First-principles data

NiVTe2 [Cmce] was studied in r2SCAN+rVV10, where its energy above hull equals 13 meV/atom, its cohesive energy equals 4.12 eV/atom, its states at Fermi level equals 0.27 per eV per atom, its unenhanced Sommerfeld coefficient equals 2.56 mJ/(mol K²), its density equals 6.91 g/cm³ and its formation energy with spin-orbit coupling equals -0.401 eV/atom.